Computed values

formula  symmetry  system  method  remark  ΔE_sub [eV]
GaLa3O  R-3m, #166  sulfur substitutional on oxygen, 1-in-7 replacement  r2SCAN meta-GGA  doubtful  3.12
kusachiite (CuBi2O4)  -  zinc substitutional on bismuth, 1-in-8 replacement  HSE06 hybrid DFT  not the ground state; doubtful: it includes the strain energy of another functional's geometry  1.54
M-type TaLuO4  C2/c, #15  nickel substitutional on tantalum, 1-in-4 replacement  HSE06 hybrid DFT  -  11.45
GaPt6Ti  P4/mmm, #123  gold substitutional on platinum (next to 2 Ga, 8 Pt and 2 Ti), 1-in-24 replacement  HSE06 hybrid DFT  -  0.79
YRe4Si2  P42/mnm  Ge substituting for Si, 1 in 8  BEEF-vdW  doubtful: it includes the strain energy of another functional's geometry  0.90
NiRhRuTa  Pmmm, #47  platinum substitutional on ruthenium, 1-in-8 replacement  DFT (PBEsol)  -  -0.95
ZnTe  -  silicon substitutional on zinc, 1-in-16 replacement  DFT (PBEsol)  -  2.46
4Hc-TaSe2  -  sodium substitutional on tantalum (site 1 of 2), 1-in-12 replacement  PET-OMat-S (machine-learned potential)  doubtful: it includes the strain energy of another functional's geometry  1.94
HfSe3  P21/m, #11  magnesium substitutional on hafnium, 1-in-8 replacement  rVV10  -  2.70
SnRu5Sc6  C2/m, #12  tungsten substitutional on scandium (9-fold site), 1-in-12 replacement  MS1  doubtful: it includes the strain energy of another functional's geometry  1.17
Pb2Sn2Se3Te  Pmmm  Bi substituting for Sn, 1 in 8  optPBE-vdW  doubtful: it includes the strain energy of another functional's geometry  0.65
Fe11Si5  Pm-3m  Ni substituting for Fe (next to 3 Fe and 5 Si), 1 in 22  r2SCAN meta-GGA  doubtful: it includes the strain energy of another functional's geometry  -0.73